{"formula": "cotunnite (PbCl2)", "sg": "Pnma, No. 62", "case": "under 8 GPa", "xc": "r²SCAN", "lowest ω_opt(Γ) (< 0 if imaginary) [cm⁻¹]": 35.00, "orientation-averaged linear thermal expansion coefficient αL(300 K) [ppm/°C]": 13.11, "thermodynamic Grüneisen parameter γth at 300 K": 1.648, "isobaric heat capacity at 300 K [J/(mol K)]": 72.72, "absolute entropy at 298.15 K [J/(mol K)]": 116.13, "measured": "PbCl2 (Pnma) at ambient pressure: linear thermal expansion coefficient = 31 10⁻⁶/K (293 to 393 K), heat capacity = 18.5 cal/(mol K) (298 K); PbCl2 (orthorhombic, Pnma) at ambient pressure: standard entropy = 136 J/(mol K)"}
{"formula": "FeNi4Cu3", "sg": "I4/mmm", "xc": "r²SCAN", "ΔE_hull [meV atom⁻¹]": 81, "E_coh per atom [eV per atom]": 4.35, "electronic density of states at the Fermi level N(EF) [per eV per atom]": 0.60, "band-structure Sommerfeld coefficient γ_band [mJ/(mol K²)]": 11.20, "ρ_calc [g/cm3]": 9.08}
{"formula": "Hf2MnIr", "sg": "P4/mmm, No. 123", "xc": "r²SCAN", "E_coh per atom [eV per atom]": 6.36, "electronic density of states at the Fermi level N(EF) [per eV per atom]": 0.23, "band-structure Sommerfeld coefficient γ_band [mJ/(mol K²)]": 2.12, "ρ_calc [g/cm3]": 15.31, "DFT+SOC formation energy [eV per atom]": -0.603}
{"formula": "non-crystalline 74.7SiO2-20BaO-5.3P2O5 (mol%)", "xc": "r²SCAN+rVV10", "remark": "a learned potential made the glass", "vibrational contribution to the entropy at 300 K [k_B per atom]": 2.03, "E_ZPE [meV atom⁻¹]": 96.3}
{"formula": "CoPdSe4", "sg": "P2_1/c, No. 14", "xc": "r²SCAN", "ΔE_hull [meV atom⁻¹]": 45, "E_coh per atom [eV per atom]": 3.44, "electronic density of states at the Fermi level N(EF) [per eV per atom]": 0.46, "band-structure Sommerfeld coefficient γ_band [mJ/(mol K²)]": 6.48, "ρ_calc [g/cm3]": 7.09}
{"formula": "NaB6", "sg": "Pm-3m, No. 221", "xc": "r²SCAN, harmonic, at constant volume", "lattice specific heat at 298 K in the harmonic approximation (r2SCAN) [J/(mol K)]": 101.5}
{"formula": "Y4ZnTe3", "sg": "Cmmm, No. 65", "xc": "r²SCAN+rVV10", "ΔE_hull [meV atom⁻¹]": 27, "E_coh per atom [eV per atom]": 4.60, "electronic density of states at the Fermi level N(EF) [per eV per atom]": 0.33, "band-structure Sommerfeld coefficient γ_band [mJ/(mol K²)]": 6.24, "ρ_calc [g/cm3]": 5.92, "DFT+SOC formation energy [eV per atom]": -1.275}
{"formula": "La4Ga2Sn5", "sg": "P2/m", "xc": "a learned potential, harmonic, on a structure that the potential relaxed and DFT didn't", "upper-to-lower edge frequency ratio of the lowest phonon band gap (machine-learning potential, 1 if no gap)": 1.12, "zero-point energy from a machine-learned potential [meV atom⁻¹]": 20.9, "vibrational contribution to the entropy at T = 298 K (ML potential) [J/(mol K)]": 471}